First-principles data

crystal & symmetry & method & net magnetic moment [μB per formula unit] \\
\hline
CaLu$_{2}$Te$_{4}$ & R$\bar{3}$m, #166 & GGA-PBE & 0.00 \\